Simulation summary

Compound  Symmetry  System  Method  Remark  Result
Ga3AlNSb3  Pm  -  PET-MAD-S 1.6 (machine-learned potential)  -  incompressibility 62 GPa
Sc4CoPd2Ag  R-3m  -  DFT (r2SCAN)  metallic, and in good metals electrons carry most of the heat  Pugh's ratio B/G 2.48; longitudinal elastic wave velocity (v_l) 4.99 km/s; transverse sound velocity 2.56 km/s; average acoustic velocity 2.86 km/s; Θ_D 326 K; amorphous limit of the lattice thermal conductivity 0.82 W/m·K
AuGeTe2  Pmm2  -  r²SCAN+rVV10  -  N(E_F) with SOC 0.32 per eV per atom
Rb3BAs2  C2/c  -  r²SCAN+rVV10  -  magnitude of the As quadrupole coupling constant 20.1 MHz; highest-frequency As NQR line 10.2 MHz
anatase TiO2  -  Y_Ti  hybrid DFT (HSE06)  the host may rearrange around Y_Ti(+1)  (+/0) CTL above the VBM 0.85 eV; (+/0) CTL below the CBM 2.79 eV
TiVNi4Zn2Sb4  P-42m  double counting: fixed, bands: pbesol, kelvin: 600  PBEsol+DMFT at 600 K with a fixed double counting, paramagnetic  -  DMFT-calculated electronic gap of the paramagnet 0.0 eV; DMFT mass enhancement 1.91; DMFT electronic specific heat coefficient per formula unit 52.5 mJ/(mol K²); largest long-lived local moment along one axis in paramagnetic DMFT 1.50 μB; largest DMFT instantaneous local moment m_inst along the spin quantisation axis 2.39 μB
AgSbSO2F6  P21/c  -  DFT (r2SCAN)  -  energy above the ground-state hull 1 meV/atom; atomization energy per atom 3.67 eV per atom; crystallographic density D_x 4.03 g cm⁻³; formation energy per atom including spin-orbit coupling -1.907 eV per atom
stannite Cu2ZnGeSe4  I-42m  +1% biaxial strain in the (001) plane  MACE-MPA-0 (machine-learned potential)  -  lowest zone-centre optic mode frequency (negative when imaginary) 61.47 1/cm
ScCrF6  Fm-3m  (111) surface, ending in half a plane of Cr over 3 F  r²SCAN+U  -  Δz of surface Cr (positive away from the slab center) -2.31 angstrom
Ca4Ag2Au5  P2/m  -  DFT (r2SCAN)  -  formation energy per atom -0.62 eV per atom
YMgPd2In4  Amm2  -  DFT (r2SCAN)  -  n(In 5p) per atom summed over filled states 2.3; DOS-weighted average of E − E_F over occupied In 5p states -3.01 eV
K2S2  P-62m  -  r²SCAN+rVV10  -  n(K 3p) per atom summed over filled states 6.0; occupied K 3p band centre relative to the VBM -13.46 eV; n(S 3p) per atom summed over filled states 4.8; occupied S 3p band centre relative to the VBM -2.10 eV
Bi2ScO6  P321  -  DFT (r2SCAN)  -  crystallographic density D_x 7.68 g cm⁻³
Cs2AgRhCl6  P-3m1  -  DFT (PBEsol)  -  lowest zone-centre optic mode frequency (negative when imaginary) 41.31 1/cm; mean high-frequency relative permittivity 3.421; n_∞ (orientational average) 1.850
La3Co2Al3  C2/m  -  DFT (r2SCAN)  -  C11 112 GPa; C12 50.1 GPa; C13 14.5 GPa; C22 139 GPa; C23 40.8 GPa; C33 130 GPa
AlIr2O6  P42/mnm  spin-orbit: if heavy  Ziman's formula (on r²SCAN's electron-phonon coupling, with PBEsol's spin-orbit correction)  -  temperature coefficient of the phonon-limited resistivity at room temperature 0.566 % per K